First-principles data

monoclinic ordered GaP<sub>0.25</sub>As<sub>0.75</sub> (Pc) by PBEsol -> cell volume V 351.8 Å³, number of atoms in the cell 16, volume per atom 21.99 Å³
trigonal As1 N1 Pb1 Ti1 (P3m1) by LDA -> cell volume V 73.69 Å³, number of formula units Z 1
monoclinic Rh1 Sr2 Zn1 (P2<sub>1</sub>/m) by SevenNet-l3i5 (machine-learned potential) -> volume of the conventional unit cell 231.5 Å³, number of atoms in the cell 8
orthorhombic Ge2 Si4 Ti2 W1 (C222) by r²SCAN -> conventional cell volume (18 atoms) 257.1 Å³
orthorhombic Al2 Ge2 La1 Rb1 (Pmm2) by PBE -> conventional cell volume (Z = 1) 159.4 Å³
orthorhombic Mg1 O6 Sb1 Ta1 (Pna2<sub>1</sub>) by r2SCAN+rVV10 -> unit-cell volume 403.9 Å³, number of atoms in the cell 36
cubic Ag4 Ca1 Mg1 (F-43m) by r²SCAN -> unit-cell volume (Z = 4) 493.2 Å³, volume per atom 20.55 Å³
monoclinic C<sub>10</sub>H<sub>6</sub>N<sub>8</sub> (P2<sub>1</sub>/c) by r2SCAN+rVV10 -> volume of the unit cell (Z = 2) 469.4 Å³
rhombohedral Ir3 O8 Ta1 (R-3) by SevenNet-0 (machine-learned potential) -> volume of the conventional unit cell (hexagonal axes) 373.6 Å³, number of atoms in the cell 36
VF2 (I41/amd) by r2SCAN+U -> unit cell volume 369.4 Å³, number of atoms in the cell 24, volume per atom 15.39 Å³
rhombohedral aluminium monoselenide (R3m) by rev-vdW-DF2 -> volume of the unit cell (hexagonal axes, Z = 6) 302.4 Å³, volume per atom 25.20 Å³
orthorhombic As2 La3 Se1 (Immm) by HISS -> cell volume (12 atoms) 348.7 Å³